Simulation summary

PBEsol run on Co1 Cu1 Nb1 Ni1 [Pmmm, orthorhombic] finished: polycrystalline transverse sound velocity = 2.404 km s⁻¹, Debye temperature from elastic constants = 351.5 K
PBEsol run on Bi2 In1 Sb1 Se6 [Pm, monoclinic] finished: polycrystalline transverse sound velocity = 1.423 km s⁻¹, Debye temperature from elastic constants = 155.0 K
PBEsol run on Ag1 Bi1 Cs1 Rb1 [Ama2, orthorhombic] finished: polycrystalline transverse sound velocity = 1.014 km s⁻¹, Debye temperature from elastic constants = 98.62 K
r²SCAN run on As1 B1 Ga1 Sb1 [Pmm2, orthorhombic] finished: polycrystalline transverse sound velocity = 3.215 km s⁻¹, Debye temperature from elastic constants = 386.4 K
PBEsol run on Ca4 Cd1 Si4 Zn3 [Imm2, orthorhombic] finished: polycrystalline transverse sound velocity = 3.288 km s⁻¹, Debye temperature from elastic constants = 392.2 K
r²SCAN run on Hf1 O1 Zn1 Zr2 [Cmc2₁, orthorhombic] finished: polycrystalline transverse sound velocity = 3.137 km s⁻¹, Debye temperature from elastic constants = 406.1 K
PBEsol run on Al2 Fe3 Sn1 [P-3m1, trigonal] finished: polycrystalline transverse sound velocity = 3.696 km s⁻¹, Debye temperature from elastic constants = 527.4 K
PBEsol run on ordered In₀.₅Al₀.₅Se [Cc, monoclinic] finished: polycrystalline transverse sound velocity = 1.743 km s⁻¹, Debye temperature from elastic constants = 195.3 K
r²SCAN run on FeZn2 [I41/amd] finished: polycrystalline transverse sound velocity = 2.563 km s⁻¹, Debye temperature from elastic constants = 363.1 K
PBEsol run on GaAlP2 [P21/m] finished: polycrystalline transverse sound velocity = 3.832 km s⁻¹, Debye temperature from elastic constants = 462.4 K
r²SCAN run on TaV2N3 [R32] finished: polycrystalline transverse sound velocity = 5.135 km s⁻¹, Debye temperature from elastic constants = 802.4 K
PET-MAD-S 1.6+D3(BJ) (machine-learned potential) run on Po3 S4 Se2 [P1, triclinic] finished: polycrystalline transverse sound velocity = 1.414 km s⁻¹, Debye temperature from elastic constants = 155.2 K
PET-OMat-S (machine-learned potential) run on Ge4 Pb1 Si3 Sn8 [Pm, monoclinic] finished: polycrystalline transverse sound velocity = 2.151 km s⁻¹, Debye temperature from elastic constants = 228.2 K
PBEsol run on Cd1 Cu2 Ge1 Se2 Te2 [Fmm2, orthorhombic] finished: polycrystalline transverse sound velocity = 1.929 km s⁻¹, Debye temperature from elastic constants = 219.7 K
PBEsol run on O7 Sr2 Ta2 [C2/m, monoclinic] finished: polycrystalline transverse sound velocity = 2.149 km s⁻¹, Debye temperature from elastic constants = 277.2 K
PBEsol run on Hg2 Pb1 S4 Zn1 [I-42m, tetragonal] finished: polycrystalline transverse sound velocity = 1.102 km s⁻¹, Debye temperature from elastic constants = 126.8 K
PET-OMat-S (machine-learned potential) run on Ba1 Ca1 Ge2 Zn2 [Imm2, orthorhombic] finished: polycrystalline transverse sound velocity = 2.331 km s⁻¹, Debye temperature from elastic constants = 261.1 K
PBEsol run on Nb1 V1 [Cmmm, orthorhombic] (remark: doubtful) finished: polycrystalline transverse sound velocity = 1.921 km s⁻¹, Debye temperature from elastic constants = 261.6 K; vs expt.: Nb0.5V0.5 (alloy, Im-3m): Debye temperature = 305 K (calorimetric)
PBEsol run on Ga1 S1 Sb1 Se3 [P1, triclinic] finished: polycrystalline transverse sound velocity = 1.218 km s⁻¹, Debye temperature from elastic constants = 134.5 K
HSE06 run on WPt2Ni [Pmmm] finished: polycrystalline transverse sound velocity = 2.716 km s⁻¹, Debye temperature from elastic constants = 374.6 K
PBEsol run on Ni1 Sb1 Zr2 [Amm2, orthorhombic] finished: polycrystalline transverse sound velocity = 2.763 km s⁻¹, Debye temperature from elastic constants = 343.2 K
r²SCAN run on Rb3AlGa2O6 [C2/m] finished: polycrystalline transverse sound velocity = 3.407 km s⁻¹, Debye temperature from elastic constants = 483.4 K
MACE-MPA-0 (machine-learned potential) run on In4 Nb3 O16 Ta1 [C2, monoclinic] finished: polycrystalline transverse sound velocity = 3.030 km s⁻¹, Debye temperature from elastic constants = 434.0 K
PET-OMat-S+D3(BJ) (machine-learned potential) run on Cs3 Ho1 Se6 Y2 [C2/m, monoclinic] finished: polycrystalline transverse sound velocity = 2.081 km s⁻¹, Debye temperature from elastic constants = 217.5 K